Crystal  Symmetry  Case  Functional  Remark  Result
Zr<sub>2</sub>CuGe  P2<sub>1</sub>/m  -  r2SCAN meta-GGA  -  worst-axis resistivity scaling figure of merit ρ<sub>0</sub> × λ 29.9 ×10⁻¹⁶ Ω m²; spin polarization of the current 15 %
BaTeSe  Imm2  -  r2SCAN+rVV10  -  wavelength of the dip in R(λ) 480 nm; reflectance at the dip 26 %
B2 TbMg(110) deposited on rhombohedral Ga<sub>2</sub>O<sub>3</sub>(01-12)  -  -  r2SCAN+rVV10  -  shortest distance across the interface 2.04 Å; interface dipole Δ 0.0247 eV
Y<sub>7</sub>CoI<sub>12</sub>  R-3  -  r2SCAN+rVV10  -  bulk/shear modulus ratio 1.50; longitudinal acoustic velocity 2.86 km s⁻¹; transverse acoustic velocity 1.70 km s⁻¹; average sound speed v<sub>avg</sub> 1.88 km s⁻¹; θ<sub>Debye</sub> 169 K; κ<sub>L</sub>,min 0.32 W m-1 K-1
Y2RhZn  P4/mmm  -  r2SCAN meta-GGA  -  V<sub>zz</sub>(Y) -0.42 ×10²¹ V/m²; V<sub>zz</sub>(Rh) -1.57 ×10²¹ V/m²; asymmetry parameter of the electric field gradient at Rh 0.03; V<sub>zz</sub>(Zn) 1.41 ×10²¹ V/m²; asymmetry parameter of the electric field gradient at Zn 0.00
Ba<sub>5</sub>P<sub>2</sub>O<sub>2</sub>  Ima2  -  r2SCAN+rVV10 and r2SCAN  -  largest squared electromechanical coupling factor for thickness-shear vibration 9.3 %; largest effective transverse piezoelectric coefficient of a clamped film 0.98 C/m2; maximum piezoelectric energy-harvesting figure of merit (FOM) 4.8 GPa
KTlReBr<sub>6</sub>  P-31c  -  r2SCAN+rVV10  -  K 3p orbital occupancy per atom 6.0; occupied K 3p band center relative to the valence band maximum -12.61 eV; Tl 6s orbital occupancy per atom 2.0; occupied Tl 6s band center relative to the valence band maximum -3.88 eV; Tl 6p orbital occupancy per atom 0.8; Re 5d orbital occupancy per atom 5.1
distrontium cuprate  Immm  substitutional Pb impurity at the Sr site, 1 out of 10  r2SCAN meta-GGA  -  N(E) within ~0.4 eV of E<sub>F</sub> 0.123 states/eV per atom
Sr<sub>2</sub>FeO<sub>3</sub>Br  P4/nmm  Br 3d core electrons, reference: BiOBr, in space group 129  r2SCAN meta-GGA  -  BE relative to the VBM 67.80 eV; core-electron binding energy shift (ΔCEBE) 1.50 eV; initial-state CLS 0.92 eV; relaxation contribution to the binding energy shift 0.59 eV
Y<sub>4</sub>RuPt<sub>6</sub>Ge<sub>6</sub>  Im-3m  -  the RPA on formation and cohesion (on r2SCAN's orbitals)  -  energy of formation from the elements within the RPA -1.00 eV/atom; RPA cohesive energy 5.73 eV/atom
SnGeSeS  Pmc2<sub>1</sub>  temperature: 900, bands: hse06, carriers: electrons, doping: 19  AMSET without the carriers' screening of phonons (r2SCAN's bands fitted to HSE06's, with spin-orbit coupling)  -  S (AMSET, n<sub>e</sub> = 10¹⁹ cm⁻³, T = 900 K) -435 μV/K; peak n-type thermoelectric power factor S²σ at 900 K from AMSET 24.4 μW/(cm K²); maximum n-type power factor along the best axis at 900 K (AMSET) 41.6 μW/(cm K²); ratio of the maximum n-type power factor along the best axis to the worst-axis power factor at the same carrier concentration (AMSET, 900 K) 2.9; zT_max (n-type, 900 K, assumed κ<sub>lat</sub>) 1.06
tetragonal CdGeAs<sub>2</sub>(100) deposited on orthorhombic CsPbBr<sub>3</sub>(010)  -  -  r2SCAN+rVV10  -  work of separation per unit area 0.428 J/m²; shortest distance across the interface 2.40 Å; interface dipole Δ -0.891 eV
CaGaGe  Imm2  -  r2SCAN meta-GGA  -  V<sub>zz</sub>(Ga) 1.99 ×10²¹ V/m²; asymmetry parameter of the electric field gradient at Ga 0.03; size of the Ga NMR quadrupolar coupling C<sub>Q</sub> 8.22 MHz; Ga NQR frequency ν<sub>NQR</sub> (highest line) 4.11 MHz; V<sub>zz</sub>(Ge) -6.06 ×10²¹ V/m²; asymmetry parameter of the electric field gradient at Ge 0.18
SrCu<sub>2</sub>Zn<sub>2</sub>  I4/mmm  -  r2SCAN meta-GGA  -  ⟨V<sub>Bader</sub>⟩(Sr) 18.6 Å^3; ⟨V<sub>Bader</sub>⟩(Cu) 19.4 Å^3; ⟨V<sub>Bader</sub>⟩(Zn) 17.9 Å^3
ZnMoTeO<sub>6</sub>  P2<sub>1</sub>2<sub>1</sub>2  substitutional Sb impurity at the Te site  r2SCAN+rVV10 with HSE06 band edges  -  (−/+) defect level above the top of the valence band 1.98 eV; (−/+) defect level below the bottom of the conduction band 2.15 eV
disilicon dinitride oxide  Cmc2<sub>1</sub>  vacancy on the O sublattice  HSE06 hybrid DFT  -  (0/2+) defect level above the top of the valence band 1.33 eV; (0/2+) defect level below the bottom of the conduction band 5.28 eV; (−/0) defect level above the top of the valence band 5.75 eV; (−/0) defect level below the bottom of the conduction band 0.86 eV; (2−/−) defect level above the top of the valence band 6.27 eV; (2−/−) defect level below the bottom of the conduction band 0.34 eV
Al2O3  Pbcn  S on O's site, site 8d at 0.15 0.39 0.4  r2SCAN with HSE06 band edges  further charges may be stable  ZPL energy for electron capture by the +1 charge state 5.44 eV; Franck–Condon shift for electron capture at charge +1 1.29 eV; mean phonon energy E<sub>ph</sub> for capture of an electron by the +1 charge state 78 meV; lower bound on the Huang–Rhys factor S for electron capture in charge state +1 16.6; classical electron capture barrier for charge state +1 3.32 eV; peak emission energy E<sub>em</sub> for electron capture at charge +1 (if radiative) 4.14 eV
Y<sub>5</sub>In<sub>6</sub>  Immm  -  r2SCAN meta-GGA  -  Y 4d projected DOS at the Fermi level (states/eV per Y atom) 1.01; In 5s projected DOS at the Fermi level (states/eV per In atom) 0.035; In 5p projected DOS at the Fermi level (states/eV per In atom) 0.24
Lu2CuAl3  P3m1  -  HSEsol  -  N(E) within ~0.2 eV of E<sub>F</sub> 0.310 states/eV per atom
K<sub>2</sub>LiInF<sub>6</sub>(100) surface  Fm-3m  -  r2SCAN meta-GGA  -  γ<sub>surf</sub> 0.43 J/m²
Sb<sub>3</sub>O<sub>6</sub>TeCl  Cm  -  r2SCAN+rVV10  -  electron effective mass parallel to the layers 0.78 m0; electron DOS effective mass 3.1 m0; effective density of states for electrons at T = 300 K 1.4e+20 cm⁻³; ΔE to next CB 0.46 eV; hole effective mass 1.3 m0; in-plane hole effective mass 1.4 m0
SnSi<sub>3</sub>  P3m1  -1% axial strain in the [0001] direction  r2SCAN meta-GGA  -  lowest Γ-point phonon frequency excluding acoustic modes (imaginary reported as negative) 71.50 cm⁻¹; isotropic average of the lattice thermal conductivity tensor at 300 K 56.41 W m-1 K-1; κ<sub>lat</sub> ⊥ c at 300 K 66.55 W m-1 K-1; c-axis lattice thermal conductivity at 300 K 36.13 W m-1 K-1; mean κ<sub>lat</sub> of the monoisotopic crystal at T = 300 K 65.18 W m-1 K-1
AgPdTe  F-43m  -  r2SCAN meta-GGA  -  formation energy per atom -0.19 eV/atom
Ir<sub>3</sub>Si<sub>5</sub>  P2<sub>1</sub>/c  substitutional In impurity at the Si site, 4e site, x = 0.45, y = 0.22, z = 0.31, in the growth limit that most favours the defect  r2SCAN with HSE06 band edges  -  defect formation energy at mid-gap 0.60 eV